Calculated properties

We ran DFT (r2SCAN) on P migration by the vacancy mechanism in BN (F-43m) (zinc-blende, on N's site, paired with a vacancy of N, charge +1) and found that its E_m (3D) is 7.27 eV and its highest transition-state energy among solute hops is 4.98 eV.
We ran DFT (r2SCAN) on the Y-Zn-Al compound YZnAl2 (Cmcm) and found that its electronic DOS at the Fermi energy is 0.33 per eV per atom.
When Pd2Be (I4/mmm) is calculated with DFT (r2SCAN), the orbital-resolved DOS at E_F for Pd 4d (eV⁻¹ per Pd atom) is 0.26.
When NbWSbP (Imm2) is calculated with PET-OMat-S (machine-learned potential), the lowest zone-center optical phonon frequency (negative if imaginary) is 119.1 cm^-1.
We ran hybrid DFT (HSE06) on indium gallium sulfide (InGaS2) (R3m) and found that its computed electronic band gap is 1.94 eV.
We ran r2SCAN+rVV10 on GeAsSe (C2/m) (at 300 K) and found that its a-axis lattice thermal conductivity is 1.5 W m-1 K-1, its b-axis lattice thermal conductivity is 16 W m-1 K-1 and its κ_ph ∥ c is 5.2 W m-1 K-1.
We ran vdW-DF on Mg2Al2Se3Te2 (P-3m1) and found that its average volume per atom is 28.3 Å³ per atom.
When Ge_In (site 2 of 5) in indium aluminum phosphide (In5Al2P7) (P1) (1 in 10) is calculated with SevenNet-0 (machine-learned potential), the substitutional energy is 0.34 eV.
When Ba5Co5O13F (Cc) is calculated with r2SCAN+U shifted to the HSE06 gap, the computed blueshift of the absorption onset from the bandgap is 0.30 eV, the energy at which direct absorption first reaches 10 per micrometre is 2.88 eV, the direct optical absorption coefficient α at λ = 589 nm is 0.077 per μm and the ideal solar cell efficiency η (thickness L = 0.5 μm, direct absorption) is 14.9 %.
We ran BEEF-vdW on Cd3Sc3Sb3SeS2 (Cm) and found that its heat of formation is -0.63 eV/atom.
We ran DFT (r2SCAN) on niobium chromium gallium carbide (Nb12CrGa5C6) (Amm2) and found that its largest local moment is 3.25 Bohr magnetons, its μ_0M is 0.00 T, its magnitude of the spin polarisation of the Fermi-level density of states is 0.00 % and its energy advantage of parallel spin alignment over the best alternative arrangement is -5 meV per magnetic atom.
We ran DFT (r2SCAN) on the V-Pd-Au compound VPd3Au2 (Cmmm) and found that its computed band gap including spin-orbit coupling is 0.00 eV.
When strontium rhodium indium germanide (SrRh4In2Ge4) (I-42m) is calculated with DFT (r2SCAN), the ε_2^inter(0.5 eV) is 10, the ε_2^inter(0.75 eV) is 10, the ε_2^inter(1 eV) is 15, the ε_2^inter(1.25 eV) is 17, the ε_2^inter(1.5 eV) is 16 and the ε_2^inter(2 eV) is 26.
We ran DFT (r2SCAN) on HfGa (I41/amd) and found that its ε_2^inter(0.5 eV) is 44, its ε_2^inter(0.75 eV) is 27, its ε_2^inter(1 eV) is 29, its ε_2^inter(1.25 eV) is 27, its ε_2^inter(1.5 eV) is 26 and its ε_2^inter(2 eV) is 14.
We ran DFT (r2SCAN) on the Hf-Zr-Mo compound HfZrMo4 (F-43m) and found that its ε_2^inter(3 eV) is 23 and its ε_2^inter(5 eV) is 12.
When L10 NiPt is calculated with PBEsol+SOC, the computed electronic band gap is 0.00 eV. In the lab, Pt0.5Ni0.5 (alloy, disordered fcc, Fm-3m) shows a band gap of 0 eV (a metal, no gap).
When lithium manganese titanium fluoride (LiMnTiF6) (P321) is calculated with r2SCAN+U, the energy above the convex hull is 0.0 meV per atom and the density ρ is 3.58 g/cm3. As measured, it has a density of 3.571 g/cm³ (trigonal, LiMnGaF6 type, X-ray density).
When BaNi2Ge2 (Cmcm) is calculated with DFT (r2SCAN), the spectral extent of optical hyperbolicity is 0.00 eV and the interband ε_2 averaged over 800–2500 nm is 23.
When fcc Co(111) on a Rb2Se(111) substrate is calculated with r2SCAN+rVV10, the shortest film–substrate distance is 3.28 Å and the interfacial dipole shift is 2.32 eV.
When the Li-Rh-Cu compound LiRhCu6 (P-6m2) is calculated with DFT (r2SCAN), the orbital-resolved DOS at E_F for Rh 4d (eV⁻¹ per Rh atom) is 0.87 and the orbital-resolved DOS at E_F for Cu 3d (eV⁻¹ per Cu atom) is 0.17.
When La2PdZn4Ge3 (P-4m2) is calculated with DFT (r2SCAN), the unscreened Drude plasma frequency ħω_p is 3.50 eV, the lowest principal unscreened plasma frequency is 2.28 eV, the energy of the lowest-lying plasmon is 13.45 eV, the solar absorptance α_s (opaque) is 45 %, the luminous transmittance of a 10 nm thick film is 19 % and the spectral extent of optical hyperbolicity is 0.00 eV.
When Be_i in cadmium beryllium selenide (CdBeSe2) (Pna2_1) (in the growth that favours it most) is calculated with r2SCAN with HSE06 band edges (remark: further charges may be stable), the formation energy ΔE_f with the Fermi level at the center of the bandgap is 2.26 eV.
When the (01-11) facet of hafnium niobium carbide (HfNb3C4) (P-3m1) is calculated with DFT (PBEsol), the surface energy γ is 2.69 J/m2.
We ran r2SCAN+rVV10 on Bi2NbO4Cl3(001) surface (P2_1/m) and found that its surface ionization potential (semilocal DFT) is 7.57 eV and its semilocal electron affinity χ = E_vac − E_C is 5.66 eV.